DFT results

Ga1 Li2 Pd1 (space group F-43m); LAK; volume of the unit cell: 233.5 Å³; number of atoms in the cell: 16
Ge2 Mo1 Ni2 Pd1 (space group P4mm); PBEsol; volume of the unit cell (6 atoms): 80.11 Å³